- orthorhombic Cs$_{2}$NaTaS$_{4}$ (Fddd): HSE06 calculated min. direct gap 3.83 eV, calculated band gap in the presence of spin-orbit coupling 3.83 eV, mass per unit volume 3.36 g/cc, E$_{hull}$ (compound itself excluded from the hull) 12 meV/atom
- rhombohedral BiAu$_{3}$I$_{6}$ (R3): HSE06 calculated min. direct gap 2.66 eV
- monoclinic Hg$_{2}$P$_{3}$Cl (C2/c): HSE06 calculated min. direct gap 2.30 eV, mass per unit volume 6.56 g/cc
- wurtzite-stannite Cu2CdGeS4 (Pmn21): HSE06 calculated min. direct gap 1.72 eV; vs expt.: band gap = 2.05 eV (orthorhombic)